According to r2SCAN+U, CrCoMg₃₀O₃₂ in P4/mmm, #123 has an E_hull of 25 meV per atom and a density of 3.77 g/cm^3.
According to r2SCAN, Ga₄Nb₂Sc in I4/mmm, #139 (remark: metallic, and in good metals electrons carry most of the heat) has a Pugh's ratio B/G of 1.69, a compressional wave velocity of 5.76 km s⁻¹, a shear-wave speed c_s of 3.31 km s⁻¹, an average acoustic velocity of 3.68 km s⁻¹, a Debye temperature T_D of 424 K and a theoretical minimum κ_L of 1.0 W m-1 K-1.